According to Boltzmann equation in the hybrid HSE06, Ba6ThO8 (Fm-3m) has a mean width of the phonons, as a share of their frequency, at 600 K by the Boltzmann equation in HSE06 of 21.33 %.